First-principles data

Crystal	Symmetry	Case	Theory	Remark	Result
ZnGeAs2(110) [I-42d]/CuAlSe2(110) [I-42d]	-	-	r²SCAN+rVV10 with HSE06 band edges	not checked against measurements	valence offset (film less substrate) 0.84 eV; conduction offset (film less substrate) -0.45 eV
wurtzite aluminum nitride	P63mc	Si–vacancy pair moving on the Al sublattice, doubly negative	HSE06	-	migration barrier (within the (0 0 1) plane) 3.36 eV; top of the highest hop in which the guest moves 3.36 eV
Na2Re3S6	C2/c	-	r2SCAN	-	bulk over shear modulus 1.71; longitudinal sound speed 3.47 km/s; transverse sound speed 1.99 km/s; mean sound speed 2.21 km/s; Debye temperature 242 K; minimum lattice thermal conductivity 0.56 W/(m K)
Ti4Ge3Si	P21/m	-	r2SCAN	-	permittivity at 633 nm (ε1) 1.6; permittivity at 633 nm (ε2) 18
C9H9Br2CuN2	C2/m	holes in the valence band	r²SCAN + SOC	The undoped crystal's own electrons and holes change the coefficient by 10 μV/K or more up to 10¹⁹ per cm³ at 300 K, up to 10²¹ at 600 K and up to 10²¹ at 900 K, and the second set's often at heavier doping and lower temperature too. Those values, of which some even have their sign reversed, hang on the gap, and on giving electrons and holes the same relaxation time. r2SCAN usually makes a gap too narrow. HSE06 gives these bands a gap of 1.19 eV; The holes are so heavy that they may hop rather than move in bands, which the calculation assumes	Seebeck coefficient at 900 K (doping 1e+18 per cm³) -112 μV/K; Seebeck coefficient at 900 K (doping 1e+19 per cm³) -110 μV/K; Seebeck coefficient at 900 K (doping 1e+20 per cm³) -89 μV/K; Seebeck coefficient at 900 K (doping 1e+21 per cm³) 102 μV/K
PbZrO3 (lead zirconate)	Imma	conduction-band electrons	r²SCAN + SOC	-	highest power factor over relaxation time (300 K) 2.6 ×10¹⁰ W/(m K² s); highest power factor over relaxation time (600 K) 7.2 ×10¹⁰ W/(m K² s); highest power factor over relaxation time (900 K) 13 ×10¹⁰ W/(m K² s)
SrLaAlO4 (strontium lanthanum aluminate)	I4mm	conduction-band electrons	r²SCAN + SOC	-	Seebeck coefficient at 300 K (doping 1e+18 per cm³) -446 μV/K; Seebeck coefficient at 300 K (doping 1e+19 per cm³) -253 μV/K; Seebeck coefficient at 300 K (doping 1e+20 per cm³) -93 μV/K; Seebeck coefficient at 300 K (doping 1e+21 per cm³) -23 μV/K
CdInAsS	R3m	-	MACE-MPA-0 (machine-learned potential)	-	lowest optical phonon at the zone centre (negative if imaginary) 44.95 cm⁻¹
Ir2TaAl	P4/mmm	-	r2SCAN	-	mean Bader charge (Ir) -1.82 e; mean Bader charge (Ta) 1.39 e; mean Bader charge (Al) 2.25 e
La4YAs5	I4/m	-	r²SCAN+rVV10	-	plasma frequency 0.53 eV; rms Fermi velocity 3.13 ×10⁵ m/s; resistivity times mean free path 592 ×10⁻¹⁶ Ω m²
Ca2GaRhO5	Cmc21	at 600 kelvin	r2SCAN	-	median speed (heat carriers along the best direction) 2.7 km/s; median lifetime (heat carriers along the best direction) 1.5 ps
AgCuAl2S4	I-42m	interstitial S	r²SCAN with HSE06 band edges	-	unpaired electrons (charge +1) 1; unpaired electrons (charge 0) 0.00; unpaired electrons (charge -1) 1; unpaired electrons (charge -2) 0.00